Calculated properties

Calculations on RbUO3Cl in No. 11 with DFT-r2SCAN yield an enthalpy of formation of -2.93 eV/atom. Calculations on amorphous 55.5In2O3-26.4Ga2O3-18.2SnO2 (mol%) with r²SCAN+rVV10 (remark: a learned potential made the glass) yield a Born effective charge averaged over Ga atoms of 2.97 e, a Born effective charge averaged over In atoms of 3.27 e, a Born effective charge averaged over O atoms of -2.09 e and a Born effective charge averaged over Sn atoms of 3.89 e. Calculations on Sc2AlF9 in No. 164 with EV93 yield an average high-frequency dielectric constant of 2.098, a zero-frequency electronic refractive index (directional average) of 1.448 and a birefringence n_∥ − n_⊥ relative to the optic axis of 0.001. Calculations on Gd2ReB6 in No. 55 with DFT-r2SCAN yield a Fermi-level density of states of 0.23 per eV per atom. Calculations on C18H16MnN5O4 in No. 2 with r²SCAN+rVV10 yield a magnetic moment per atom of 0.00 μB per atom. With DFT (LDA), we obtain for ScPt6Ag in No. 123 (+0.8% (001) biaxial strain) a calculated VBM–CBM gap of 0.00 eV. With DFT-r2SCAN, we obtain for the random-alloy phase of GdYTi2O7 in No. 227 an average gadolinium–oxygen nearest-neighbour (NN) separation of 2.43 Å and an average yttrium–oxygen nearest-neighbour (NN) separation of 2.41 Å. With r²SCAN+rVV10, we obtain for ZrSnSe3 in No. 62 a mean Zr Bader volume of 13.4 Å^3, a mean Sn Bader volume of 26.5 Å^3 and a mean Se Bader volume of 31.9 Å^3.